HfTeSe4 in P2/m / r²SCAN+rVV10 / energy above hull: 31 meV/atom / cohesive energy: 4.09 eV/atom / density: 6.43 g/cm³ / formation energy with spin-orbit coupling: -0.748 eV/atom
K2ZnSnTe4 in I-42m / r²SCAN+rVV10 / energy above hull: 0.0 meV/atom / cohesive energy: 2.90 eV/atom / density: 4.93 g/cm³ / formation energy with spin-orbit coupling: -0.766 eV/atom